Formula & Symmetry & Functional & Result \\
\hline
i-MAX Al3V4Sc2C3 & C2/c & DFT-r2SCAN & μ_Sc 0.03 μ_B \\
radium manganese fluoride RaMnF5 & P212121 & r2SCAN+U & μ_Mn 3.28 μ_B \\
intermetallic Sc12RhIn3 & P4/mmm & DFT-r2SCAN & μ_Rh -0.08 μ_B \\
MnCe6Si2S14 & P3 & DFT-r2SCAN & μ_Mn 4.29 μ_B \\
cesium actinium uranium selenide Cs3AcU2Se6 & C2/m & r2SCAN+rVV10 & μ_U 2.71 μ_B \\
GdNaAs2O7 & C2 & DFT-r2SCAN & μ_Gd 6.85 μ_B \\
barium copper rhodium oxide BaCu3Rh4O12 & Im-3 & r2SCAN+U & μ_Cu 0.65 μ_B; μ_Rh 0.48 μ_B; μ_O 0.22 μ_B \\
Ba3LaFe2O9 & P-3m1 & r2SCAN+U & μ_Fe 3.26 μ_B \\
PuPS4 & P-1 & r2SCAN+rVV10 & μ_Pu 4.74 μ_B \\
copper manganese chromium selenide CuMnCr4Se8 & F-43m & DFT-r2SCAN & μ_Cu -0.17 μ_B; μ_Mn 4.10 μ_B; μ_Cr 2.97 μ_B \\
intermetallic Y2Sc & I4/mmm & DFT-r2SCAN & μ_Y -0.12 μ_B; μ_Sc 0.75 μ_B \\
intermetallic NiRu2Ir2 & C2/c & DFT-r2SCAN & μ_Ni 0.44 μ_B; μ_Ru 0.09 μ_B; μ_Ir 0.10 μ_B \\
rubidium scandium chromium selenide Rb3ScCr2Se6 & C2/m & r2SCAN+rVV10 & μ_Cr 2.98 μ_B \\
silver manganese bromide Ag3MnBr7 & Cm & r2SCAN+U+rVV10 & μ_Mn 4.41 μ_B \\
FeRh4Ir4 & I4/mmm & DFT-r2SCAN & μ_Fe 3.11 μ_B; μ_Rh -0.05 μ_B; μ_Ir -0.18 μ_B \\
lithium silver plutonium bromide LiAgPuBr6 & P-31c & r2SCAN+U & μ_Pu 4.08 μ_B; μ_Br -0.04 μ_B \\